HfInN4Ti2 (P2/m) was studied in GGA-PBEsol, where its volume of the unit cell (Z = 1) equals 85.53 Å³.
Cl4Na2Ni (Pbam) was studied in PET-OMat-S (machine-learned potential), where its volume of the unit cell (14 atoms) equals 303.1 Å³.
BeCr2O7 (P42/m) was studied in r2SCAN+U, where its volume of the unit cell equals 498.6 Å³ and its number of formula units Z equals 2.
TiCo4Pt (F-43m) was studied in EAM (force field), where its volume of the unit cell (24 atoms) equals 301.8 Å³ and its volume per atom equals 12.58 Å³.
tetrataenite (FeNi) was studied in EAM (force field), where its volume of the unit cell (2 atoms) equals 20.64 Å³ and its volume per atom equals 10.32 Å³.
Within PET-OMat-S (machine-learned potential), Al4Pd5Sc (P4/mmm) is found to have a volume of the unit cell of 152.6 Å³ and a number of formula units Z of 1.
Within r²SCAN, Li18O36ReTa17 (Cm) is found to have a volume of the unit cell of 1368 Å³, a number of formula units Z of 2 and a volume per atom of 9.500 Å³.
Within GGA-PBEsol, BiIn2Se (R-3m) is found to have a volume of the unit cell (hexagonal axes) of 325.1 Å³, a number of formula units Z of 3 and a volume per atom of 27.09 Å³.